{"compound": "ordered Hg0.5Zn0.5Se", "space_group": "P-4m2, tetragonal", "system": "p-type transport", "method": "r²SCAN + SOC", "remark": "The undoped crystal's own electrons and holes change the coefficient by 10 μV/K or more up to 10¹⁸ per cm³ at 600 K and up to 10¹⁹ at 900 K, and the second set's often at heavier doping and lower temperature too. Those values, of which some even have their sign reversed, hang on the gap, and on giving electrons and holes the same relaxation time. r2SCAN usually makes a gap too narrow. HSE06 gives these bands a gap of 0.79 eV", "Seebeck coefficient at 600 K (doping 1e+18 per cm³) [μV/K]": 129, "Seebeck coefficient at 600 K (doping 1e+19 per cm³) [μV/K]": 375, "Seebeck coefficient at 600 K (doping 1e+20 per cm³) [μV/K]": 210, "Seebeck coefficient at 600 K (doping 1e+21 per cm³) [μV/K]": 85}
{"compound": "DyTiO3Cl", "space_group": "C2/m, monoclinic", "system": "conduction electrons", "method": "r²SCAN + SOC", "remark": "The electrons are so heavy that they may hop rather than move in bands, which the calculation assumes", "Seebeck coefficient at 600 K (doping 1e+18 per cm³) [μV/K]": -776, "Seebeck coefficient at 600 K (doping 1e+19 per cm³) [μV/K]": -577, "Seebeck coefficient at 600 K (doping 1e+20 per cm³) [μV/K]": -378, "Seebeck coefficient at 600 K (doping 1e+21 per cm³) [μV/K]": -177}
{"compound": "bismuth indium tantalum oxide (BiInTa2O8)", "space_group": "P-1, triclinic", "system": "conduction electrons", "method": "HSE06 + SOC", "Seebeck coefficient at 600 K (doping 1e+18 per cm³) [μV/K]": -744, "Seebeck coefficient at 600 K (doping 1e+19 per cm³) [μV/K]": -546, "Seebeck coefficient at 600 K (doping 1e+20 per cm³) [μV/K]": -348, "Seebeck coefficient at 600 K (doping 1e+21 per cm³) [μV/K]": -148}
{"compound": "Sc2Ge2O7", "space_group": "Fd-3m", "system": "holes", "method": "r²SCAN + SOC", "Seebeck coefficient at 600 K (doping 1e+18 per cm³) [μV/K]": 831, "Seebeck coefficient at 600 K (doping 1e+19 per cm³) [μV/K]": 632, "Seebeck coefficient at 600 K (doping 1e+20 per cm³) [μV/K]": 434, "Seebeck coefficient at 600 K (doping 1e+21 per cm³) [μV/K]": 236}
{"compound": "tin iridium sulfide (SnIrS)", "space_group": "P21/c, monoclinic", "system": "p-type transport", "method": "r²SCAN + SOC", "remark": "The undoped crystal's own electrons and holes change the coefficient by 10 μV/K or more up to 10¹⁹ per cm³ at 600 K and up to 10¹⁹ at 900 K, and the second set's often at heavier doping and lower temperature too. Those values hang on the gap, and on giving electrons and holes the same relaxation time. r2SCAN usually makes a gap too narrow. HSE06 gives these bands a gap of 0.70 eV", "Seebeck coefficient at 600 K (doping 1e+18 per cm³) [μV/K]": 146, "Seebeck coefficient at 600 K (doping 1e+19 per cm³) [μV/K]": 275, "Seebeck coefficient at 600 K (doping 1e+20 per cm³) [μV/K]": 137, "Seebeck coefficient at 600 K (doping 1e+21 per cm³) [μV/K]": 53}
{"compound": "Y2Ag2Te3Se", "space_group": "Cm, monoclinic", "system": "p-type transport", "method": "HSE06 + SOC", "Seebeck coefficient at 600 K (doping 1e+18 per cm³) [μV/K]": 460, "Seebeck coefficient at 600 K (doping 1e+19 per cm³) [μV/K]": 268, "Seebeck coefficient at 600 K (doping 1e+20 per cm³) [μV/K]": 114}
{"compound": "strontium tin oxide (Sr3Sn2O7)", "space_group": "Cmcm, orthorhombic", "system": "conduction electrons", "method": "HSE06 + SOC", "Seebeck coefficient at 600 K (doping 1e+18 per cm³) [μV/K]": -469, "Seebeck coefficient at 600 K (doping 1e+19 per cm³) [μV/K]": -274, "Seebeck coefficient at 600 K (doping 1e+20 per cm³) [μV/K]": -108}
{"compound": "M-type LuTaO4", "space_group": "C2/c", "system": "electrons", "method": "HSE06 + SOC", "Seebeck coefficient at 600 K (doping 1e+18 per cm³) [μV/K]": -736, "Seebeck coefficient at 600 K (doping 1e+19 per cm³) [μV/K]": -538, "Seebeck coefficient at 600 K (doping 1e+20 per cm³) [μV/K]": -341, "Seebeck coefficient at 600 K (doping 1e+21 per cm³) [μV/K]": -157}
{"compound": "Al2SiS", "space_group": "I-42d, tetragonal", "system": "p-type transport", "method": "r²SCAN + SOC", "Seebeck coefficient at 600 K (doping 1e+18 per cm³) [μV/K]": 750, "Seebeck coefficient at 600 K (doping 1e+19 per cm³) [μV/K]": 552, "Seebeck coefficient at 600 K (doping 1e+20 per cm³) [μV/K]": 358, "Seebeck coefficient at 600 K (doping 1e+21 per cm³) [μV/K]": 187}
{"compound": "YbMgSn intermetallic", "space_group": "P-62m, hexagonal", "system": "conduction electrons", "method": "r²SCAN + SOC", "remark": "The undoped crystal's own electrons and holes change the coefficient by 10 μV/K or more up to 10²⁰ per cm³ at 300 K, up to 10²¹ at 600 K and up to 10²¹ at 900 K, and the second set's often at heavier doping and lower temperature too. Those values hang on the overlap, and on giving electrons and holes the same relaxation time. r2SCAN can close a real gap", "Seebeck coefficient at 600 K (doping 1e+18 per cm³) [μV/K]": -114, "Seebeck coefficient at 600 K (doping 1e+19 per cm³) [μV/K]": -114, "Seebeck coefficient at 600 K (doping 1e+20 per cm³) [μV/K]": -112, "Seebeck coefficient at 600 K (doping 1e+21 per cm³) [μV/K]": -96}
{"compound": "BaAg2SnTeS3", "space_group": "P1", "system": "electrons", "method": "r²SCAN + SOC", "remark": "The undoped crystal's own electrons and holes change the coefficient by 10 μV/K or more up to 10¹⁸ per cm³ at 900 K, and the second set's often at heavier doping and lower temperature too. Those values hang on the gap, and on giving electrons and holes the same relaxation time. r2SCAN usually makes a gap too narrow. HSE06 gives these bands a gap of 1.31 eV", "Seebeck coefficient at 600 K (doping 1e+18 per cm³) [μV/K]": -523, "Seebeck coefficient at 600 K (doping 1e+19 per cm³) [μV/K]": -334, "Seebeck coefficient at 600 K (doping 1e+20 per cm³) [μV/K]": -188, "Seebeck coefficient at 600 K (doping 1e+21 per cm³) [μV/K]": -91}
{"compound": "Sr2Zn2O2TeSe", "space_group": "P3m1, trigonal", "system": "p-type transport", "method": "HSE06 + SOC", "Seebeck coefficient at 600 K (doping 1e+18 per cm³) [μV/K]": 481, "Seebeck coefficient at 600 K (doping 1e+19 per cm³) [μV/K]": 283, "Seebeck coefficient at 600 K (doping 1e+20 per cm³) [μV/K]": 96}